First-principles data

formula, symmetry, functional, result
C32H16GeI2N8, P-1, r2SCAN+rVV10, V_zz at the Ge nucleus 4.05 ×10²¹ V/m²; asymmetry parameter of the electric field gradient at Ge 0.33; Ge quadrupolar coupling magnitude 19.2 MHz; highest Ge NQR frequency 3.17 MHz; V_zz at the I nucleus 49.1 ×10²¹ V/m²; asymmetry parameter of the electric field gradient at I 0.03
RbNaIrCl6, P312, r2SCAN+rVV10, V_zz at the Rb nucleus -2.85 ×10²¹ V/m²; asymmetry parameter of the electric field gradient at Rb 0.00; Rb quadrupolar coupling magnitude 9.21 MHz; highest Rb NQR frequency 4.61 MHz; V_zz at the Na nucleus 0.49 ×10²¹ V/m²; asymmetry parameter of the electric field gradient at Na 0.01
C10H18O10Sr, P-1, r2SCAN+rVV10, V_zz at the Sr nucleus -4.09 ×10²¹ V/m²; asymmetry parameter of the electric field gradient at Sr 0.46; Sr quadrupolar coupling magnitude 30.1 MHz; highest Sr NQR frequency 4.94 MHz
LiBi3O4At2, "Amm2, orthorhombic", r²SCAN, V_zz at the Li nucleus 0.28 ×10²¹ V/m²; asymmetry parameter of the electric field gradient at Li 0.02; Li quadrupolar coupling magnitude 0.269 MHz; highest Li NQR frequency 0.135 MHz; V_zz at the O nucleus -5.62 ×10²¹ V/m²; asymmetry parameter of the electric field gradient at O 0.28
C4H8BrNO2, "P2_12_12_1, orthorhombic", r2SCAN+rVV10, V_zz at the N nucleus 2.33 ×10²¹ V/m²; asymmetry parameter of the electric field gradient at N 0.15; N quadrupolar coupling magnitude 1.15 MHz; highest N NQR frequency 0.905 MHz; V_zz at the Br nucleus -5.45 ×10²¹ V/m²; asymmetry parameter of the electric field gradient at Br 0.81
ScMn2, Cmcm, r²SCAN, V_zz at the Sc nucleus -0.96 ×10²¹ V/m²; asymmetry parameter of the electric field gradient at Sc 0.03; Sc quadrupolar coupling magnitude 5.09 MHz; highest Sc NQR frequency 1.09 MHz
Sr2Ir3PdSi4, "P-4m2, tetragonal", r²SCAN, V_zz at the Sr nucleus 3.11 ×10²¹ V/m²; asymmetry parameter of the electric field gradient at Sr 0.43; Sr quadrupolar coupling magnitude 23.0 MHz; highest Sr NQR frequency 3.77 MHz; V_zz at the Pd nucleus 8.26 ×10²¹ V/m²; asymmetry parameter of the electric field gradient at Pd 0.00
Eu2PdSi3, "P6/mmm, hexagonal", r²SCAN, V_zz at the Pd nucleus 16.8 ×10²¹ V/m²; asymmetry parameter of the electric field gradient at Pd 0.00; Pd quadrupolar coupling magnitude 268 MHz; highest Pd NQR frequency 80.5 MHz; V_zz at the Si nucleus -1.70 ×10²¹ V/m²; asymmetry parameter of the electric field gradient at Si 0.40
Y2RuIn3, "P6_3/mmc, hexagonal", r²SCAN, V_zz at the In nucleus -14.1 ×10²¹ V/m²; asymmetry parameter of the electric field gradient at In 0.04; In quadrupolar coupling magnitude 264 MHz; highest In NQR frequency 44.0 MHz
Y4BS3, "Cmmm, orthorhombic", r²SCAN, V_zz at the B nucleus 0.09 ×10²¹ V/m²; asymmetry parameter of the electric field gradient at B 0.41; B quadrupolar coupling magnitude 0.088 MHz; highest B NQR frequency 0.045 MHz
MgAg4Zn4, "I4/mmm, tetragonal", r²SCAN, V_zz at the Mg nucleus -0.61 ×10²¹ V/m²; asymmetry parameter of the electric field gradient at Mg 0.00; Mg quadrupolar coupling magnitude 2.94 MHz; highest Mg NQR frequency 0.882 MHz; V_zz at the Ag nucleus -1.56 ×10²¹ V/m²; asymmetry parameter of the electric field gradient at Ag 0.72
BaAg4Br6, "I-42m, tetragonal", r2SCAN+rVV10, V_zz at the Ag nucleus -5.21 ×10²¹ V/m²; asymmetry parameter of the electric field gradient at Ag 0.67; V_zz at the Ba nucleus 1.51 ×10²¹ V/m²; asymmetry parameter of the electric field gradient at Ba 0.00; Ba quadrupolar coupling magnitude 8.60 MHz; highest Ba NQR frequency 4.30 MHz
SrCaBi4, "Pm, monoclinic", r2SCAN+rVV10, V_zz at the Sr nucleus 1.19 ×10²¹ V/m²; asymmetry parameter of the electric field gradient at Sr 0.18; Sr quadrupolar coupling magnitude 8.81 MHz; highest Sr NQR frequency 1.46 MHz; V_zz at the Ca nucleus 0.14 ×10²¹ V/m²; asymmetry parameter of the electric field gradient at Ca 0.01
Sc2Te3, R-3m, r2SCAN+rVV10, V_zz at the Sc nucleus 0.44 ×10²¹ V/m²; asymmetry parameter of the electric field gradient at Sc 0.00; Sc quadrupolar coupling magnitude 2.34 MHz; highest Sc NQR frequency 0.501 MHz
CuAuZn2, I4/mmm, r²SCAN, V_zz at the Cu nucleus 2.69 ×10²¹ V/m²; asymmetry parameter of the electric field gradient at Cu 0.00; Cu quadrupolar coupling magnitude 14.3 MHz; highest Cu NQR frequency 7.16 MHz; V_zz at the Zn nucleus -0.69 ×10²¹ V/m²; asymmetry parameter of the electric field gradient at Zn 0.00
CuSnTeO6, "C2/c, monoclinic", r2SCAN+U, V_zz at the Cu nucleus -20.5 ×10²¹ V/m²; asymmetry parameter of the electric field gradient at Cu 0.69; Cu quadrupolar coupling magnitude 109 MHz; highest Cu NQR frequency 58.7 MHz; V_zz at the Sn nucleus 10.6 ×10²¹ V/m²; asymmetry parameter of the electric field gradient at Sn 0.95
NiCuZnAl, "P4mm, tetragonal", r²SCAN, V_zz at the Ni nucleus 0.66 ×10²¹ V/m²; asymmetry parameter of the electric field gradient at Ni 0.00; Ni quadrupolar coupling magnitude 2.58 MHz; highest Ni NQR frequency 1.29 MHz; V_zz at the Cu nucleus -0.81 ×10²¹ V/m²; asymmetry parameter of the electric field gradient at Cu 0.00
Sc3RhPd2Sn3, "P-62m, hexagonal", r²SCAN, V_zz at the Sc nucleus 0.51 ×10²¹ V/m²; asymmetry parameter of the electric field gradient at Sc 0.84; Sc quadrupolar coupling magnitude 2.73 MHz; highest Sc NQR frequency 0.541 MHz; V_zz at the Rh nucleus 9.78 ×10²¹ V/m²; asymmetry parameter of the electric field gradient at Rh 0.00
CaYAuTe3, "Pnma, orthorhombic", r2SCAN+rVV10, V_zz at the Ca nucleus -1.14 ×10²¹ V/m²; asymmetry parameter of the electric field gradient at Ca 0.84; Ca quadrupolar coupling magnitude 1.12 MHz; highest Ca NQR frequency 0.222 MHz; V_zz at the Y nucleus -1.70 ×10²¹ V/m²; asymmetry parameter of the electric field gradient at Y 0.46
Li4ZrNbTe2O12, "P1, triclinic", r²SCAN, V_zz at the Zr nucleus -5.56 ×10²¹ V/m²; asymmetry parameter of the electric field gradient at Zr 0.18; Zr quadrupolar coupling magnitude 23.7 MHz; highest Zr NQR frequency 7.05 MHz; V_zz at the Nb nucleus 7.00 ×10²¹ V/m²; asymmetry parameter of the electric field gradient at Nb 0.05
Zn4P6ON12, "I-43m, cubic", r²SCAN, V_zz at the Zn nucleus -3.28 ×10²¹ V/m²; asymmetry parameter of the electric field gradient at Zn 0.00; Zn quadrupolar coupling magnitude 9.67 MHz; highest Zn NQR frequency 2.90 MHz; V_zz at the P nucleus -0.92 ×10²¹ V/m²; asymmetry parameter of the electric field gradient at P 0.00
Ba2CaMnFe2F14, C2/c, r2SCAN+U, V_zz at the Ba nucleus 6.16 ×10²¹ V/m²; asymmetry parameter of the electric field gradient at Ba 0.38; Ba quadrupolar coupling magnitude 35.1 MHz; highest Ba NQR frequency 18.0 MHz; V_zz at the Ca nucleus 3.08 ×10²¹ V/m²; asymmetry parameter of the electric field gradient at Ca 0.97
AcCrPoO6, "P-31c, trigonal", r²SCAN, V_zz at the Po nucleus 8.88 ×10²¹ V/m²; asymmetry parameter of the electric field gradient at Po 0.26; V_zz at the O nucleus 9.70 ×10²¹ V/m²; asymmetry parameter of the electric field gradient at O 0.57; O quadrupolar coupling magnitude 6.01 MHz; highest O NQR frequency 1.71 MHz
RbOsH2Cl8, "P-1, triclinic", r2SCAN+rVV10, V_zz at the Rb nucleus 1.27 ×10²¹ V/m²; asymmetry parameter of the electric field gradient at Rb 0.84; Rb quadrupolar coupling magnitude 4.11 MHz; highest Rb NQR frequency 2.28 MHz; V_zz at the H nucleus 2.16 ×10²¹ V/m²; asymmetry parameter of the electric field gradient at H 0.01